When monoclinic TiNiAl₆ (space group C2, No. 5) is calculated with HSE12s, the density of states within about 0.4 eV of the Fermi energy is 0.307 states/eV per atom.